r²SCAN gives ZnCd5Be2S4Te4 (space group Cm) a volume of the conventional unit cell of 838.0 Å³ and a number of atoms in the cell of 32.
TPSS gives In2Al2AsBi3 (space group P-4m2) a volume of the conventional unit cell (Z = 1) of 264.8 Å³ and a volume per atom of 33.10 Å³.